Computed values

Calculations on triclinic Er2(SeO3)3 [P-1] with DFT-r2SCAN yield a vibrational free energy (50 K) of 65 meV/atom, a vibrational free energy (100 K) of 63 meV/atom, a vibrational free energy (200 K) of 50 meV/atom, a vibrational free energy (298 K) of 30 meV/atom, a vibrational free energy (600 K) of -67 meV/atom and a vibrational free energy (1000 K) of -251 meV/atom.
Calculations on triclinic CoV5O12 [P1] with r²SCAN+U yield a vibrational free energy (50 K) of 72 meV/atom, a vibrational free energy (100 K) of 70 meV/atom, a vibrational free energy (200 K) of 61 meV/atom, a vibrational free energy (298 K) of 44 meV/atom, a vibrational free energy (600 K) of -42 meV/atom and a vibrational free energy (1000 K) of -211 meV/atom.
With r²SCAN+rVV10, we obtain for BaMg2P2 [P-3m1] a vibrational free energy (50 K) of 38 meV/atom, a vibrational free energy (100 K) of 36 meV/atom, a vibrational free energy (200 K) of 21 meV/atom, a vibrational free energy (298 K) of -4 meV/atom, a vibrational free energy (600 K) of -123 meV/atom and a vibrational free energy (1000 K) of -339 meV/atom.
With DFT-r2SCAN, we obtain for AgScSeS [R3m] a vibrational free energy (50 K) of 29 meV/atom, a vibrational free energy (100 K) of 23 meV/atom, a vibrational free energy (200 K) of 0.0 meV/atom, a vibrational free energy (298 K) of -34 meV/atom, a vibrational free energy (600 K) of -181 meV/atom and a vibrational free energy (1000 K) of -436 meV/atom.